Formula & Symmetry & System & Functional & Remark & Result \\
\hline
Sb3AsS6 & Pmc21, No. 26 & electrons in the conduction band & HSE06 with spin–orbit coupling & - & thermopower S with 1e+18 carriers/cm³ at 600 K -532 μV/K; thermopower S with 1e+19 carriers/cm³ at 600 K -336 μV/K; thermopower S with 1e+20 carriers/cm³ at 600 K -156 μV/K; thermopower S with 1e+21 carriers/cm³ at 600 K -39 μV/K \\
Cs3SiF7 & P4/mbm, No. 127 & electrons in the conduction band & r2SCAN with spin–orbit coupling & - & thermopower S with 1e+18 carriers/cm³ at 600 K -481 μV/K; thermopower S with 1e+19 carriers/cm³ at 600 K -285 μV/K; thermopower S with 1e+20 carriers/cm³ at 600 K -114 μV/K \\
PbTe2 & Pa-3, No. 205 & holes & HSE06 with spin–orbit coupling & - & thermopower S with 1e+18 carriers/cm³ at 600 K 56 μV/K; thermopower S with 1e+19 carriers/cm³ at 600 K 149 μV/K; thermopower S with 1e+20 carriers/cm³ at 600 K 81 μV/K \\
AgScMo2O8 & P-3m1, No. 164 & holes & HSE06 with spin–orbit coupling & The holes are so heavy that they may hop rather than move in bands, which the calculation assumes & thermopower S with 1e+18 carriers/cm³ at 600 K 848 μV/K; thermopower S with 1e+19 carriers/cm³ at 600 K 650 μV/K; thermopower S with 1e+20 carriers/cm³ at 600 K 451 μV/K; thermopower S with 1e+21 carriers/cm³ at 600 K 251 μV/K \\